Calculated properties

rhombohedral CdGaSSb (space group No. 160) by AMSET without the carriers' screening of phonons (r2SCAN's bands fitted to HSE06's, with spin-orbit coupling) -> relative contribution of polar optical phonons to hole scattering in the pure crystal at 300 K 93 %, p-type power factor anisotropy at 300 K (AMSET, best-axis peak over worst-axis value at the same doping) 19.7, maximum p-type power factor along the best axis at 300 K from AMSET 10.4 μW/(cm K²), electrical conductivity σ computed with AMSET for 10¹⁹ cm⁻³ hole doping at 300 K 304 S/cm, hole mobility at p = 10¹⁹ cm⁻³ and 300 K (AMSET) 189 cm²/Vs
Fe2Co5Ni (space group I4/mmm), -3% uniaxial strain along [001], other dimensions held by HSE06 (remark: doubtful: the cells may be in different spin or electronic states, so their differences needn't come from the stated change) -> near-Fermi-level density of states (DOS, window half-width ≈ 0.2 eV) 0.402 states/eV per atom, spin polarization near the Fermi level -47.78 %, maximum site-projected spin moment 3.136 μB
monoclinic Cs₂PrS₄Sm (space group No. 10) by r2SCAN+rVV10 (remark: 4f levels left out) -> computed minimum vertical gap between the valence and conduction bands 2.39 eV
monoclinic MoPt₄Rh₂ (space group No. 12) by r²SCAN -> density of states at the Fermi level with spin-orbit coupling 0.75 per eV per atom
monoclinic ruthenium diselenide (space group No. 11), no spin by r2SCAN+rVV10 -> D_calc 7.11 g/cm³, cohesive energy per atom 4.44 eV atom⁻¹; vs experiment: RuSe2 (Pa-3): cohesive energy = 4.59 eV per atom (heats of formation); RuSe2 (pyrite, Pa-3): density = 8.25 g/cm³
orthorhombic Ag₉In₂Sr₃ (space group No. 71) by r²SCAN -> 4d orbital population per Ag atom (occupied states) 9.9, occupied Ag 4d band centre relative to E_F -4.89 eV, 5s orbital population per In atom (occupied states) 1.6, occupied In 5s band centre relative to E_F -5.44 eV, 5p orbital population per In atom (occupied states) 2.7, occupied In 5p band centre relative to E_F -2.52 eV
monoclinic lutetium thiophosphate (space group No. 14) by r2SCAN+rVV10 and r2SCAN -> α_e 1.49, electron polaron binding energy E_p 47 meV, conduction-band polaron mass 1.2 m0, hole polaron coupling constant (Froehlich alpha) 1.99, hole polaron stabilization energy 63 meV, m* (hole polaron) 2.6 m0
CrIrSi2 (space group Pmn21) by r²SCAN -> D_calc 9.06 g/cm³, energy relative to competing phases 109 meV/atom, cohesive energy per atom 5.42 eV atom⁻¹